Q: What does DFT (r2SCAN) give for MgIn₂F₄ [Imm2]?
A: The total spin moment is 0.00 μB per formula unit.

Q: What does r2SCAN+rVV10 give for GaTiSe₃ [P2₁/m]?
A: The total spin moment is 0.00 μB/formula unit.